Computed values

DFT (r2SCAN) gives HfNbIr$_{2}$ (P4/mmm) a single-crystal elastic constant C11 of 398 GPa, a single-crystal elastic constant C12 of 120 GPa, a single-crystal elastic constant C13 of 198 GPa, a single-crystal elastic constant C33 of 405 GPa, a single-crystal elastic constant C44 of 88.0 GPa and a single-crystal elastic constant C66 of 51.5 GPa.
DFT (r2SCAN) predicts that Ba$_{2}$ScInO$_{6}$ (Fm-3m) has a single-crystal elastic constant C11 of 222 GPa, a single-crystal elastic constant C12 of 68.5 GPa and a single-crystal elastic constant C44 of 36.0 GPa.
DFT (r2SCAN) predicts that YReB$_{4}$ (Pbam) has a single-crystal elastic constant C11 of 517 GPa, a single-crystal elastic constant C12 of 103 GPa, a single-crystal elastic constant C13 of 105 GPa, a single-crystal elastic constant C22 of 517 GPa, a single-crystal elastic constant C23 of 110 GPa and a single-crystal elastic constant C33 of 478 GPa.
r2SCAN+rVV10 predicts that C$_{3}$H$_{9}$Cl$_{3}$GaOP (Cc) has a single-crystal elastic constant C46 of 1.6 GPa.
DFT (r2SCAN) gives Ba$_{2}$La$_{3}$Sn$_{4}$ (P2$_{1}$/c) a single-crystal elastic constant C46 of -0.1 GPa.
r2SCAN+U gives Ag$_{2}$VO(P$_{2}$O$_{7}$) (P2$_{1}$/c) a single-crystal elastic constant C11 of 130 GPa, a single-crystal elastic constant C12 of 53.9 GPa, a single-crystal elastic constant C13 of 52.5 GPa, a single-crystal elastic constant C22 of 77.4 GPa, a single-crystal elastic constant C23 of 49.5 GPa and a single-crystal elastic constant C33 of 177 GPa.
DFT (r2SCAN) gives MgZnCo$_{4}$S$_{8}$ (F-43m) a single-crystal elastic constant C11 of 162 GPa, a single-crystal elastic constant C12 of 86.3 GPa and a single-crystal elastic constant C44 of 66.2 GPa.
DFT (r2SCAN) gives DyIrSi (Pnma) a single-crystal elastic constant C44 of 110 GPa, a single-crystal elastic constant C55 of 87.5 GPa and a single-crystal elastic constant C66 of 92.9 GPa.
DFT (r2SCAN) gives Mn$_{2}$Ti$_{3}$S$_{8}$ (C2/m) a single-crystal elastic constant C44 of 44.0 GPa, a single-crystal elastic constant C55 of 23.0 GPa, a single-crystal elastic constant C66 of 26.8 GPa, a single-crystal elastic constant C15 of 22.7 GPa, a single-crystal elastic constant C25 of 2.6 GPa and a single-crystal elastic constant C35 of 20.0 GPa.
DFT (r2SCAN) gives AgZnGa$_{2}$ (C2/c) a single-crystal elastic constant C44 of 21.0 GPa, a single-crystal elastic constant C55 of 38.8 GPa, a single-crystal elastic constant C66 of 12.1 GPa, a single-crystal elastic constant C15 of 16.0 GPa, a single-crystal elastic constant C25 of -3.6 GPa and a single-crystal elastic constant C35 of 22.9 GPa.
r2SCAN+rVV10 predicts that BaZnS$_{2}$ (Pnma) has a single-crystal elastic constant C44 of 49.4 GPa, a single-crystal elastic constant C55 of 15.9 GPa and a single-crystal elastic constant C66 of 27.7 GPa.
r2SCAN+rVV10 predicts that BaTbAgS$_{3}$ (C2/m) has a single-crystal elastic constant C46 of -2.8 GPa.
DFT (r2SCAN) gives Lu$_{2}$Zr$_{2}$O$_{7}$ (C2/m) (remark: elastically unstable) a single-crystal elastic constant C11 of 285 GPa, a single-crystal elastic constant C12 of 102 GPa, a single-crystal elastic constant C13 of 100 GPa, a single-crystal elastic constant C22 of 124 GPa, a single-crystal elastic constant C23 of 75.0 GPa and a single-crystal elastic constant C33 of 178 GPa.
DFT (r2SCAN) predicts that HfOsSi (P-62m) has a single-crystal elastic constant C11 of 420 GPa, a single-crystal elastic constant C12 of 139 GPa, a single-crystal elastic constant C13 of 173 GPa, a single-crystal elastic constant C33 of 323 GPa and a single-crystal elastic constant C44 of 143 GPa.
DFT (r2SCAN) gives WNi$_{6}$Pd (P4/mmm) a single-crystal elastic constant C11 of 316 GPa, a single-crystal elastic constant C12 of 188 GPa, a single-crystal elastic constant C13 of 183 GPa, a single-crystal elastic constant C33 of 313 GPa, a single-crystal elastic constant C44 of 126 GPa and a single-crystal elastic constant C66 of 138 GPa.
DFT (r2SCAN) predicts that Hf2TaB6 (P6/mmm) has a single-crystal elastic constant C11 of 615 GPa, a single-crystal elastic constant C12 of 94.3 GPa, a single-crystal elastic constant C13 of 157 GPa, a single-crystal elastic constant C33 of 444 GPa and a single-crystal elastic constant C44 of 260 GPa.
r2SCAN+rVV10 gives Zr2VTe4 (C2/m) a single-crystal elastic constant C46 of 13.2 GPa.
DFT (r2SCAN) gives Zr4Co7Ga6 (Im-3m) a single-crystal elastic constant C11 of 211 GPa, a single-crystal elastic constant C12 of 102 GPa and a single-crystal elastic constant C44 of 93.1 GPa.
DFT (r2SCAN) predicts that Ta$_{5}$VW$_{2}$ (I4/mmm) has a single-crystal elastic constant C11 of 306 GPa, a single-crystal elastic constant C12 of 180 GPa, a single-crystal elastic constant C13 of 157 GPa, a single-crystal elastic constant C33 of 306 GPa, a single-crystal elastic constant C44 of 57.5 GPa and a single-crystal elastic constant C66 of 70.0 GPa.
DFT (r2SCAN) gives Ca$_{2}$Pt$_{4}$Ga$_{3}$As (P-4m2) a single-crystal elastic constant C11 of 149 GPa, a single-crystal elastic constant C12 of 85.8 GPa, a single-crystal elastic constant C13 of 114 GPa, a single-crystal elastic constant C33 of 164 GPa, a single-crystal elastic constant C44 of 41.7 GPa and a single-crystal elastic constant C66 of 29.9 GPa.
DFT (r2SCAN) predicts that La2MnC2 (C2/m) has a single-crystal elastic constant C46 of -4.8 GPa.
r2SCAN+U predicts that Co$_{2}$Mn$_{3}$Cr(PO$_{4}$)$_{6}$ (P1) has a single-crystal elastic constant C44 of 66.9 GPa, a single-crystal elastic constant C55 of 50.8 GPa, a single-crystal elastic constant C66 of 47.2 GPa, a single-crystal elastic constant C14 of -3.2 GPa, a single-crystal elastic constant C15 of 16.0 GPa and a single-crystal elastic constant C16 of -8.2 GPa.
r2SCAN+U and HSE06 predicts that RbFe(HPO3)2 (P63mc) has a single-crystal elastic constant C11 of 170 GPa, a single-crystal elastic constant C12 of 58.9 GPa, a single-crystal elastic constant C13 of 21.8 GPa, a single-crystal elastic constant C33 of 40.3 GPa and a single-crystal elastic constant C44 of 14.1 GPa.
DFT (r2SCAN) gives NiInSb (F-43m) a single-crystal elastic constant C11 of 155 GPa, a single-crystal elastic constant C12 of 63.4 GPa and a single-crystal elastic constant C44 of 33.2 GPa.
DFT (r2SCAN) predicts that V$_{3}$Ni$_{4}$As$_{4}$ (Pm) has a single-crystal elastic constant C46 of 4.7 GPa.
DFT (r2SCAN) gives Na$_{2}$GeS$_{3}$ (P2$_{1}$/c) a single-crystal elastic constant C46 of -1.8 GPa.
r2SCAN+U gives NiCoO$_{3}$ (P-1) a single-crystal elastic constant C44 of 111 GPa, a single-crystal elastic constant C55 of 111 GPa, a single-crystal elastic constant C66 of 116 GPa, a single-crystal elastic constant C14 of 5.5 GPa, a single-crystal elastic constant C15 of 1.5 GPa and a single-crystal elastic constant C16 of -7.5 GPa.
DFT (r2SCAN) predicts that Mg12PdIn3 (P4/mmm) has a single-crystal elastic constant C11 of 72.0 GPa, a single-crystal elastic constant C12 of 30.6 GPa, a single-crystal elastic constant C13 of 42.2 GPa, a single-crystal elastic constant C33 of 62.4 GPa, a single-crystal elastic constant C44 of 29.8 GPa and a single-crystal elastic constant C66 of 29.1 GPa.
r2SCAN+U gives CaLaFeCrO6 (Pc) a single-crystal elastic constant C46 of 0.8 GPa.
DFT (r2SCAN) gives Ca$_{2}$ScGaS$_{5}$ (Cmc2$_{1}$) a single-crystal elastic constant C44 of 30.1 GPa, a single-crystal elastic constant C55 of 36.9 GPa and a single-crystal elastic constant C66 of 34.3 GPa.
DFT (r2SCAN) predicts that MnCu$_{6}$Ga (P-6m2) has a single-crystal elastic constant C11 of 211 GPa, a single-crystal elastic constant C12 of 137 GPa, a single-crystal elastic constant C13 of 83.1 GPa, a single-crystal elastic constant C33 of 263 GPa and a single-crystal elastic constant C44 of 37.9 GPa.
DFT (r2SCAN) predicts that MnPd6Te (P4/mmm) has a single-crystal elastic constant C11 of 196 GPa, a single-crystal elastic constant C12 of 133 GPa, a single-crystal elastic constant C13 of 137 GPa, a single-crystal elastic constant C33 of 181 GPa, a single-crystal elastic constant C44 of 57.1 GPa and a single-crystal elastic constant C66 of 59.4 GPa.